First-principles data

When Sr₂LaOsO₆ (space group #4) is calculated with r2SCAN, the unit cell volume (20 atoms) is 293.4 Å³ and the volume per atom is 14.67 Å³. When Nb2Ru (space group P-3m1) is calculated with HSE06, the unit cell volume (Z = 2) is 96.74 Å³. We ran r2SCANh on alpha-strontium germanate and found that its unit cell volume is 953.4 Å³ and its number of atoms in the cell is 60. When Fe₆C₃N₂ (space group #166) is calculated with r2SCAN, the unit cell volume (hexagonal axes) is 298.7 Å³ and the number of atoms in the cell is 33. We ran PBEsol on TiMo₅Al₂C₄ (space group #156) and found that its unit cell volume is 146.2 Å³ and its number of atoms in the cell is 12. We ran MACE-MPA-0 (machine-learned potential) on InGa₂Al₃N₆ (space group #8) and found that its unit cell volume is 283.3 Å³ and its number of formula units Z is 2. We ran r2SCAN on Na₆TlF₁₂ (space group #148) and found that its unit cell volume (hexagonal axes, Z = 3) is 811.1 Å³ and its volume per atom is 14.23 Å³. When SrAgNbO4 (space group P-6c2) is calculated with r2SCAN, the unit cell volume is 226.4 Å³ and the number of formula units Z is 2. We ran r2SCAN on MgHg3Se2Te2 (space group Cmm2) and found that its unit cell volume (16 atoms) is 508.7 Å³ and its volume per atom is 31.79 Å³. When CoIn₂Te₄ (space group #8) is calculated with r2SCAN, the unit cell volume is 1415 Å³ and the number of formula units Z is 6. When Na₃InF₆ (sodium hexafluoroindate) (space group #225) is calculated with PET-OMat-S (machine-learned potential), the unit cell volume is 629.3 Å³ and the number of atoms in the cell is 40. We ran PBEsol on Mg2SrS3 (space group P-3m1) and found that its unit cell volume is 121.3 Å³ and its number of atoms in the cell is 6. When Ga₃Al₂As₅ (space group #5) is calculated with r2SCAN, the unit cell volume is 456.2 Å³, the number of formula units Z is 2 and the volume per atom is 22.81 Å³. We ran r2SCAN on Ca₃Zn₉In₂Ga (space group #42) and found that its unit cell volume is 1205 Å³ and its number of formula units Z is 4. We ran r2SCAN+rVV10 on YCd (space group Pm-3m) and found that its unit cell volume (2 atoms) is 51.50 Å³ and its volume per atom is 25.75 Å³. When rutile magnesium fluoride is calculated with revTPSS, the unit cell volume (Z = 2) is 66.42 Å³ and the volume per atom is 11.07 Å³. We ran PBEsol+U on CaIrSi₃ (space group #107) and found that its unit cell volume is 171.3 Å³ and its number of atoms in the cell is 10. When CdPbO₃ (space group #148) is calculated with SevenNet-0 (machine-learned potential), the unit cell volume (hexagonal axes, Z = 6) is 442.0 Å³. We ran LDA on Pb₂SnTiO₆ (space group #225) and found that its unit cell volume is 495.5 Å³ and its number of formula units Z is 4. When KBaI₃ (space group #63) is calculated with r2SCAN+rVV10+SOC, the unit cell volume is 930.0 Å³, the number of formula units Z is 4 and the volume per atom is 46.50 Å³. We ran r2SCAN+rVV10 on Li₇ZnB₃N₆ (space group #5) and found that its unit cell volume is 332.2 Å³, its number of atoms in the cell is 34 and its volume per atom is 9.770 Å³. When RbAuSb (space group #74) is calculated with r2SCAN+rVV10, the unit cell volume (12 atoms) is 387.0 Å³. We ran r2SCAN+rVV10 on SrPd₂Zn₂ (space group #139) and found that its unit cell volume (Z = 4) is 387.6 Å³ and its volume per atom is 19.38 Å³. When Ba2Rh2Al (space group R-3m) is calculated with SevenNet-0 (machine-learned potential), the unit cell volume (hexagonal axes) is 522.5 Å³ and the number of atoms in the cell is 15. When Ba₃SrMg₄ (space group #123) is calculated with SevenNet-l3i5 (machine-learned potential), the unit cell volume is 323.3 Å³, the number of formula units Z is 1 and the volume per atom is 40.41 Å³. When La₄AsSe₂S (space group #69) is calculated with SevenNet-l3i5 (machine-learned potential), the unit cell volume (64 atoms) is 1783 Å³. We ran HSE06+D3 on SnP₂S₆ (space group #146) and found that its unit cell volume (hexagonal axes) is 580.2 Å³, its number of formula units Z is 3 and its volume per atom is 21.49 Å³. When Cs2LuAuBr6 (space group Fm-3m) is calculated with r2SCAN+rVV10, the unit cell volume is 1357 Å³ and the number of formula units Z is 4. We ran LDA on Mn3Sn (space group Pm-3m) (remark: not the ground state) and found that its unit cell volume is 51.01 Å³ and its number of atoms in the cell is 4. We ran rev-vdW-DF2 on demicheleite-(Br) (BiSBr) (space group Pnma) and found that its unit cell volume is 329.3 Å³ and its number of formula units Z is 4. We ran r2SCAN+D3(BJ)-ATM on Li2TiN2 (space group P-3m1) and found that its unit cell volume is 43.11 Å³ and its number of atoms in the cell is 5. We ran r2SCAN on V3NiAu (space group I4mm) and found that its unit cell volume is 135.6 Å³ and its number of formula units Z is 2.